## zircon (ZrSiO4), complex formed by F substituting for O and the Si vacancy
DFT-r2SCAN results
remark: F_O–v_Si can rearrange into a lower defect
relative energy of the most stable configuration found at 3.32 Å separation (q = -3, closest pair set to zero): 2.21 eV
relative energy of the most stable configuration found at 3.56 Å separation (q = -3, closest pair set to zero): 2.27 eV
relative energy of the most stable configuration found at 4.01 Å separation (q = -3, closest pair set to zero): 1.68 eV
relative energy of the most stable configuration found at 4.36 Å separation (q = -3, closest pair set to zero): 2.36 eV

## trigonal Cs2KSrPb2PoC2O6F3 (space group P3m1)
HSE06 with spin-orbit coupling results
HSE06 spin-splitting energy ΔE at the CBM: 1441 meV
HSE06 band gap including spin-orbit coupling: 0.15 eV
VBM spin splitting (HSE06): 944 meV
HSE06+SOC band gap indirectness (E_dir − E_g): 0.00 eV
ΔE_valley (VBM, HSE06): 944 meV